Calculated properties

Crystal  Symmetry  Method  Result
CaZn$_{3}$Ga  I4mm  PET-OMat-S (machine-learned potential)  unit cell volume (Z = 2) 194.8 Å³
Ti5VSn2O2  Amm2  DFT (r2SCAN)  unit cell volume (20 atoms) 294.5 Å³